DFT results

| Formula | Symmetry | Method | Sizes of spin moments (with spin-orbit coupling, Mn) [μB] | Sizes of spin moments (with spin-orbit coupling, Np) [μB] | Net spin moment (with spin-orbit coupling) [μB per formula unit] |
|---|---|---|---|---|---|
| Na2MnNpTe4 | P2/m | r2SCAN+rVV10 | 4.41 | 3.35 | 7.90 |